Simulation summary

formula  symmetry  case  functional  remark  result
(101)-oriented Ba122 surface  I4/mmm  top layer half a plane of Ba, then Fe  DFT (r2SCAN)  -  directionally averaged tensile surface stress 0.0 N/m
Zr2Ti2CN3  R-3m  -  vdW-DF-cx  -  atomic volume 10.9 Å³/atom
InCuY2  Fm-3m  -  DFT (r2SCAN)  -  imaginary part of the interband dielectric function at 3 eV 12; imaginary part of the interband dielectric function at 5 eV 5.1
ScHo3O6  R-3  -  DFT (r2SCAN)  -  phonon cutoff frequency 663 1/cm; highest zone-center longitudinal optical phonon frequency 648 1/cm; centroid of the phonon DOS 326 1/cm; first-moment Debye temperature 626 K; largest gap in the phonon spectrum 29 1/cm; zero-point vibrational energy 60.7 meV atom⁻¹
a-(HfO2)0.74(ZrO2)0.21(TiO2)0.05  -  -  r²SCAN+rVV10  a learned potential made the glass  ρ 8.473 g/cm³; Young's modulus 150.167 GPa; mean cation coordination number 6.465; mean bond length 2.106 Å; energy of formation ΔE_f -3.701 eV per atom
GaZr4N3  P6_3/mmc  neutral V_{Ga}, 48-atom supercell  HISS  -  DOS within ~0.4 eV of E_F 0.261 states/eV per atom
amorphous 87SiO2·13ZnO  -  -  DFT (r2SCAN)  a learned potential made the glass  zero-frequency dielectric constant 4.398
Ge  I4/mmm  -  DFT (r2SCAN)  -  imaginary part of the interband dielectric function at 0.5 eV 1.9; imaginary part of the interband dielectric function at 0.75 eV 2.3; imaginary part of the interband dielectric function at 1 eV 2.2; imaginary part of the interband dielectric function at 1.25 eV 2.2; imaginary part of the interband dielectric function at 1.5 eV 2.7; imaginary part of the interband dielectric function at 2 eV 5.3